Calculated properties

ThCu₂ [P6/mmm, no. 191] by r²SCAN → partial DOS of Th 6d states at EF per eV and Th atom 1.01, partial DOS of Th 5f states at EF per eV and Th atom 0.28, partial DOS of Cu 3d states at EF per eV and Cu atom 0.087
Ca₅As₄P₄ [C2/m, no. 12] by HSE → computed bandgap 1.68 eV
Ru2Nb3O10 [Pna21], metal: Li, role: cathode by r²SCAN → average discharge voltage to a 1.5 V cutoff vs. Li metal 2.52 V, capacity for lithium uptake on discharge to 1.5 V 293 mAh/g, volume expansion on discharge to 1.5 V vs. Li metal 26 %
Ac₃I₂O₁₀ [I4/mmm, no. 139] by r²SCAN → dNN(I–O) 1.87 Å, dNN(Ac–O) 2.67 Å
Mg₄GeSe₅ [I4/m, no. 87] by r²SCAN (remark: doubtful: the cell's symmetry or starting geometry may have kept it from a lower structure) → computed bandgap 1.36 eV
La5Al2As [I4/mcm] by r²SCAN → shear modulus 24.8 GPa, elastic modulus (E) 63.7 GPa, Poisson ratio 0.28, crystal density 5.79 g cm⁻³, bulk modulus (K) 48.8 GPa, A^U 0.44
Sc₃CSb [Cmmm, no. 65] by r²SCAN → mean Bader atomic volume of scandium 12.5 Å^3, mean Bader atomic volume of carbon 17.7 Å^3, mean Bader atomic volume of antimony 39.1 Å^3
AgHgGe₂O₆ [C2/c, no. 15] by r²SCAN → distance to the convex hull 53 meV per atom, E_coh per atom 3.96 eV per atom, crystal density 6.56 g cm⁻³, heat of formation with spin-orbit effects included -1.149 eV per atom
Cu₂HfTeSe₂ [C2/m, no. 12] by r²SCAN → B/G 1.92, longitudinal elastic wave velocity (vl) 3.25 km/s, transverse sound velocity 1.80 km/s, average speed of sound 2.01 km/s, ΘD 210 K, minimal lattice thermal conductivity (k_min) 0.47 W/m·K
Nb₂WTaC₄ [Cm, no. 8] by PET-OMat-S (machine-learned potential) → formation energy -0.19 eV per atom
Cu₂HgSiTe₃S [Cm, no. 8], electron transport by r2SCAN with spin–orbit coupling (remark: The undoped crystal's own electrons and holes change the coefficient by 10 μV/K or more up to 10¹⁹ per cm³ at 600 K and up to 10¹⁹ at 900 K, and the second set's often at heavier doping and lower temperature too. Those values hang on the gap, and on giving electrons and holes the same relaxation time. r2SCAN usually makes a gap too narrow. HSE06 gives these bands a gap of 0.70 eV) → thermopower at 300 K for a doping level of 1e+18 cm⁻³ -271 μV/K, thermopower at 300 K for a doping level of 1e+19 cm⁻³ -117 μV/K, thermopower at 300 K for a doping level of 1e+20 cm⁻³ -44 μV/K
Na₃PuSb₂Te₆ [C2/m, no. 12] by r2SCAN+rVV10 → Pu spin moment magnitude (with SOC) 4.79 μ_B, total spin moment (SOC included) 4.87 μB per formula unit
SrSnSiO5 [C2/c] by r2SCAN shifted to the HSE06 gap → threshold energy for direct absorption of 1 per micrometer 5.68 eV, computed optical absorption onset relative to Eg 0.62 eV, threshold energy for direct absorption of 10 per micrometer 6.35 eV, absorption coefficient at 589 nm from direct transitions 0.00 per μm, theoretical maximum power conversion efficiency of a 0.5 μm thick solar cell from direct absorption 0.0 %
VTe₂ [P6̄m2, no. 187], on the lattice of MoTe2 by PBEsol+DMFT → highest long-lived on-site d-electron moment in the paramagnetic (PM) phase 0.791 μ_B, largest instantaneous d-electron local moment 2.010 μ_B, m*/m_band 1.815
C₁₀H₈MnN₆O₄S₂ [P1̄, no. 2] by r2SCAN+rVV10 → magnetic moment 0.00 Bohr magnetons per atom
CrGaAl [P4₂/mmc, no. 131] by r²SCAN → imaginary part of the interband dielectric function at 3 eV 21, imaginary part of the interband dielectric function at 5 eV 11
Ca3Fe2Ge3O12 [Ia-3d] by r2SCAN+U and HSE06 → static dielectric constant 11.6
quadruple perovskite TbCu₃Fe₄O₁₂ by r2SCAN+U (remark: without LO-TO splitting) → highest optical phonon frequency at Γ 608 cm^-1
Zr₅Si₃/Si (001) by r2SCAN with HSE06 band edges (remark: this method failed its lab check) → Schottky barrier height for electrons 0.28 eV, Schottky barrier height for holes 0.84 eV
SrMo2O2(P2O7)2 [P21/c] by r2SCAN+U and HSE06 → optical dielectric constant 3.07, ionic contribution to the dielectric constant 5.49, refraction index 1.75, optical birefringence 0.045, below-bandgap Fresnel reflectance 0.075, optical polarizability 28.6 Å³ per formula unit
Ba3PdAg2 [Pnma] by r²SCAN → Fermi-level density of states 0.45 per eV per atom
KSi₂N₃ [Cmc2₁, no. 36] by r2SCAN shifted to the HSE06 gap → threshold energy for direct absorption of 1 per micrometer 5.61 eV, computed optical absorption onset relative to Eg 0.55 eV, threshold energy for direct absorption of 10 per micrometer 6.04 eV, absorption coefficient at 589 nm from direct transitions 0.00 per μm, theoretical maximum power conversion efficiency of a 0.5 μm thick solar cell from direct absorption 0.0 %
BaTiO₃ [P3̄m1, no. 164] by r2SCAN shifted to the HSE06 gap → zero-frequency electronic refractive index 2.22, optical dielectric constant 4.91, refractive index at 589 nm 2.30, birefringence in the long-wavelength limit 0.039, birefringence at 589 nm 0.044, Abbe number 19; vs experiment: BaTiO3 (P4mm): electronic permittivity 5.8 (square of refractive index); BaTiO3 (perovskite): refractive index 2.4 (single crystal, n0); BaTiO3 (phase not stated): size of the birefringence 0.056 (single crystal, at 546 nm, flux-grown, ferroelectric phase)
Na8UO6 [R-3] by r2SCAN+rVV10 → shear modulus 11.3 GPa, elastic modulus (E) 30.1 GPa, Poisson ratio 0.33, crystal density 3.38 g cm⁻³, bulk modulus (K) 27.4 GPa, A^U 18
BaCu₄O₄ [P4/nbm, no. 125] by r²SCAN → magnetic ordering temperature in the mean-field approximation 399 K, Curie-Weiss temperature θCW 385 K, total magnon bandwidth W_mag 794 meV
SrCaZnP₂ [Cmc2₁, no. 36] by r²SCAN (remark: signs depend on the cell's orientation) → Pockels tensor component r23 (electronic part) -1.38 pm/V, Pockels tensor component r42 (electronic part) -1.36 pm/V, Pockels tensor component r51 (electronic part) -0.62 pm/V, Pockels tensor component r33 (electronic part) 0.23 pm/V, Pockels tensor component r13 (electronic part) -0.57 pm/V
FeNi5Al2 [Pbam] by r²SCAN (remark: metallic, and in good metals electrons carry most of the heat) → B/G 2.17, longitudinal elastic wave velocity (vl) 6.48 km/s, transverse sound velocity 3.46 km/s, average speed of sound 3.87 km/s, ΘD 514 K, minimal lattice thermal conductivity (k_min) 1.5 W/m·K
Ba₄SnAs₄ [P4₂/nmc, no. 137] by r2SCAN+rVV10 → distance to the convex hull 24 meV per atom, E_coh per atom 3.92 eV per atom, crystal density 5.10 g cm⁻³, heat of formation with spin-orbit effects included -1.189 eV per atom
BaMgO₂ [P3₁21, no. 152], electron transport by r2SCAN with spin–orbit coupling → thermopower at 900 K for a doping level of 1e+18 cm⁻³ -539 μV/K, thermopower at 900 K for a doping level of 1e+19 cm⁻³ -342 μV/K, thermopower at 900 K for a doping level of 1e+20 cm⁻³ -160 μV/K
RbNaBeBr₄ [P2₁/m, no. 11] by HSE → computed bandgap 5.56 eV
Ca2Pt4InSb3 [P-4m2] by r²SCAN → reflectance at 450 nm 34 %, reflectance at 550 nm 50 %, reflectance at 633 nm 54 %, reflectance at 650 nm 56 %
Sr3Cu2Fe2O5S2 [I4/mmm], (101) surface, ending in FeO over O, from the bulk band edges by r²SCAN → surface electron affinity χ 3.78 eV